| formula | symmetry | functional | bulk elastic modulus [GPa] |
|---|---|---|---|
| monoclinic Yb2IrGe2 | C2/m, no. 12 | r²SCAN | 86 |